Calculated properties

crystal  space group  method  real relative permittivity (n² − k²) at 633 nm  imaginary relative permittivity (2nk) at 633 nm
Ba3BiTe2O9  P-3m1, no. 164  DFT (r2SCAN)  3.6  2.3
PdPt3Al4  R3, no. 146  DFT (r2SCAN)  -1.4  19
NbSeS  P-3m1, no. 164  r2SCAN+rVV10  10  5.8
Nb5Ir7  Pmm2  DFT (r2SCAN)  0.16  29
GdPt4In  F-43m  DFT (r2SCAN)  8.3  28
Y4IrAu3  P4/mmm  DFT (r2SCAN)  -2.6  6.7
SrRhPt2Ga4  R-3m, no. 166  DFT (r2SCAN)  -0.28  15
Hf8Rh2O  C2/m, no. 12  DFT (r2SCAN)  0.34  22
T′-La2PdO4  -  DFT (r2SCAN)  4.0  1.0
YIrAl  Pbcm, no. 57  DFT (r2SCAN)  3.0  21
ScZrAsP  P4/mmm, no. 123  DFT (r2SCAN)  5.0  9.0
Mg8IrAg2  C2/m, no. 12  DFT (r2SCAN)  -8.5  16
Mg5In6  P-1  DFT (r2SCAN)  -18  19
TiTaCr  Imma, no. 74  DFT (r2SCAN)  -3.8  31
Ba2Pt4AgGe3  P-4m2, no. 115  DFT (r2SCAN)  -1.5  13
LaMn3Ti4O12  Im-3, no. 204  r2SCAN+U  5.9  1.4
Y4InGe3  Pmm2, no. 25  DFT (r2SCAN)  8.6  13
TaNbMo  Fmm2, no. 42  DFT (r2SCAN)  -3.5  23
V3Cr  R-3m, no. 166  DFT (r2SCAN)  4.9  28
BaPtAg2  R3m, no. 160  DFT (r2SCAN)  0.07  8.2
La2MgCu3Zn4  P-4m2, no. 115  DFT (r2SCAN)  -7.2  12
Sr4MgRh3O12  Im-3m, no. 229  DFT (r2SCAN)  1.0  6.2
Ca3Zn4Ge4  Immm, no. 71  DFT (r2SCAN)  19  25
Sr2Au4Ga3Sn  P-4m2  DFT (r2SCAN)  -12  17